Computed values

rhombohedral CrInO<sub>3</sub> in R-3 | r2SCAN+U | highest lattice vibrational frequency 663 cm-1 | first moment of the normalized phonon density of states 374 cm-1 | equivalent Debye temperature for the first phonon frequency moment 718 K | largest frequency gap in the phonon band structure 26 cm-1 | zero-point energy 69.6 meV/atom | specific heat capacity at constant volume c<sub>V</sub> (T = 298 K) 0.436 J/(g K)
TmTe3 in Cmcm | r2SCAN+rVV10 | unscreened plasma frequency 6.10 eV | RMS Fermi velocity 14.9 ×10⁵ m/s | ρλ 20.3 ×10⁻¹⁶ Ω m² | smallest principal plasma frequency 0.59 eV | Drude plasma energy (maximum over directions) 7.62 eV | resistivity–mean free path product along the best axis 13.1 ×10⁻¹⁶ Ω m²
Mg2 Mn1 O6 W1 in R3, no. 146 | harmonic phonons in HSE06 (as a correction to r2SCAN's, with PBEsol+U's Born charges) | E<sub>ZPE</sub> from HSE06 phonons 69.9 meV/atom | HSE06 frequency of the lowest cell-doubling zone-boundary mode (imaginary modes shown as negative) 86 cm-1 | maximum phonon frequency (HSE06) 836 cm-1 | average force constant of oxygen (HSE06) 229 N/m | O-projected mean phonon frequency ⟨ω⟩ from HSE06 457 cm-1
monoclinic IrSr<sub>3</sub>LiO<sub>6</sub> in C2/c | r²SCAN | size of the spin moment per iridium atom with spin-orbit interaction included 0.71 μB
rhombohedral ZrTe<sub>2</sub> in R-3m | DFT-LDA | electronic density of states near the Fermi level (within about 0.2 eV) 0.319 states/eV per atom
cubic Ga<sub>2</sub>CaO<sub>4</sub> in Fd-3m, at 300 K | r²SCAN | frequency ω at which the normalized cumulative κ<sub>L</sub> reaches 50% 58 cm-1 | frequency ω at which the normalized cumulative κ<sub>L</sub> reaches 90% 201 cm-1
orthorhombic RhNa<sub>3</sub>H<sub>6</sub> in Pnma | r²SCAN | mean on-site interatomic force constant (IFC) for Na 40 N/m | mean on-site interatomic force constant (IFC) for Rh 462 N/m | mean on-site interatomic force constant (IFC) for H 83 N/m
tetragonal Zn<sub>2</sub>Cu<sub>5</sub>Ge in I4/mmm | r²SCAN | electric field gradient (EFG) V<sub>zz</sub> at zinc nuclei -0.16 ×10²¹ V/m² | asymmetry parameter η of the Zn EFG tensor 0.00 | magnitude of C<sub>Q</sub>(Zn) 0.479 MHz | frequency of the uppermost Zn NQR line 0.144 MHz | electric field gradient (EFG) V<sub>zz</sub> at germanium nuclei 2.03 ×10²¹ V/m² | asymmetry parameter η of the Ge EFG tensor 0.00
hexagonal ordered Ta<sub>0.5</sub>Nb<sub>0.5</sub>S<sub>2</sub> in P-6m2 | DFT-LDA (remark: doubtful: it includes the strain energy of another functional's geometry) | formation energy -1.22 eV atom⁻¹
orthorhombic Mg<sub>4</sub>BaSi<sub>2</sub> in Cmmm | r²SCAN | unscreened plasma frequency 3.96 eV | RMS Fermi velocity 7.22 ×10⁵ m/s | ρλ 23.7 ×10⁻¹⁶ Ω m² | smallest principal plasma frequency 3.42 eV | Drude plasma energy (maximum over directions) 4.67 eV | resistivity–mean free path product along the best axis 17.8 ×10⁻¹⁶ Ω m²
Sn2Te3 in P-1 | HSE | calculated minimum vertical gap between the valence and conduction bands 0.69 eV | calculated SOC-corrected band gap 0.34 eV | calculated SOC-corrected minimum direct gap 0.64 eV
tetragonal Pd<sub>12</sub>Mn<sub>3</sub>Te in P4/mmm | r²SCAN | mean Bader effective charge Q<sub>B</sub> of Mn 0.97 e | mean Bader effective charge Q<sub>B</sub> of Pd -0.27 e | mean Bader effective charge Q<sub>B</sub> of Te 0.36 e
cubic InCuPtPd in F-43m | r²SCAN | ratio of absorption cross-section to particle volume for a small sphere suspended in water at wavelengths of 400 to 700 nm 27 μm²/μm³ | ratio of absorption cross-section to particle volume for a small sphere suspended in water at wavelengths of 700 to 1350 nm 5.4 μm²/μm³
LaAgPdAu in Pmmm, on the lattice of LaRhPdAu | GGA-PBEsol | electronic density of states near the Fermi level (within about 0.2 eV) 0.723 states/eV per atom | ⟨v<sub>F</sub>⟩ 3.957 10⁵ m/s | isotropically averaged Drude plasma energy 4.849 eV | bulk resistivity × MFP, directional mean 11.45 10⁻¹⁶ Ω m²
rhombohedral SnCdPb<sub>2</sub>Se<sub>4</sub> in R3m, -1.6% uniaxial strain along [0001] | r²SCAN | calculated minimum direct energy gap 0.498 eV
AgAuTeSe3 in P21/m | r2SCAN+rVV10 | minimum Se–Se interatomic distance 2.42 Å | nearest-neighbour bond length d(Au–Se) 2.51 Å | nearest-neighbour bond length d(Ag–Se) 2.56 Å | nearest-neighbour bond length d(Au–Te) 2.66 Å
Nb5VRhNi in Pmm2 | HSE | V/N 15.9 Å³ per atom
rhombohedral AuCuO<sub>2</sub> in R-3m | r²SCAN | nearest-neighbour bond length d(Cu–O) 2.00 Å | nearest-neighbour bond length d(Au–O) 2.02 Å
LaNi on amorphous HfSiO4 | r²SCAN (remark: a learned potential made the glass) | vacuum WF of the gate electrode with the dielectric removed 2.56 eV | work of separation W<sub>sep</sub> without relaxation 2.20 J/m2
tetragonal Mg<sub>2</sub>LaGeSi in I4mm | r²SCAN | reflectance dip wavelength 440 nm | reflectivity at the dip wavelength 46 %
rhombohedral Al<sub>2</sub>NP in R3m | TM | V/N 14.8 Å³ per atom
2H-CoAgO<sub>2</sub> in P6<sub>3</sub>/mmc | r2SCAN+U | V/N 10.9 Å³ per atom
monoclinic Pt<sub>8</sub>Fe<sub>2</sub>V in C2/m | r²SCAN | bulk modulus B<sub>0</sub> 235 GPa
CsYNiCl6 in P312 | r2SCAN+U+rVV10 | N<sub>v</sub> at room temperature 5e+20 per cm³ | VB1–VB2 splitting in the spin channel of the VBM 0.00 eV | energy separation between the spin-up and spin-down valence-band maxima 0.28 eV
CuZn4(TeO3)4Cl2 in P-1 | r2SCAN+U | V/N 16.3 Å³ per atom
orthorhombic InCs<sub>2</sub>Sb<sub>2</sub> in Cmcm, temperature: 300 | r2SCAN+rVV10 | c-axis lattice thermal conductivity at room temperature from the Boltzmann transport equation with r2SCAN 0.27 W/(m·K)
hexagonal Ga<sub>3</sub>IrEu<sub>2</sub> in P6<sub>3</sub>/mmc | r²SCAN (remark: metallic, and in good metals electrons carry most of the heat) | K/μ 1.58 | longitudinal wave velocity 3.85 km/s | v<sub>t</sub> 2.26 km/s | average sound speed v<sub>avg</sub> 2.50 km/s | T<sub>Debye</sub> 275 K | lower limit of lattice thermal conductivity 0.64 W/(m·K)
tetragonal FeRb<sub>2</sub>SbF<sub>6</sub> in I4/mmm | r2SCAN+U | number of electrons in occupied 5p states per Sb atom 1.7 | occupied Sb 5p band centre relative to the VBM -3.29 eV | number of electrons in occupied 2p states per F atom 5.7 | occupied F 2p band centre relative to the VBM -5.23 eV
apatite-type Sr<sub>5</sub>P<sub>3</sub>O<sub>12</sub>F | r²SCAN | formation energy -3.26 eV atom⁻¹
orthorhombic BiLa<sub>2</sub>Sb<sub>2</sub> in Immm | AM05+U | electronic density of states near the Fermi level (within about 0.2 eV) 0.581 states/eV per atom
orthorhombic NiCaNa<sub>2</sub> in Cmcm | r²SCAN | G-modulus 8 GPa | Young's modulus 20 GPa
hexagonal Mg<sub>3</sub>Sc<sub>3</sub>Y in P6<sub>3</sub>/m | r²SCAN | mean Bader effective charge Q<sub>B</sub> of Y 0.42 e